According to r²SCAN, tetragonal lead(II) selenide [P4/nmm] has a volume of the conventional unit cell (4 atoms) of 118.1 Å³ and a volume per atom of 29.53 Å³.
At the r²SCAN+D3(BJ)+SOC level, trigonal Se [P3121] shows a cell volume (3 atoms) of 81.36 Å³.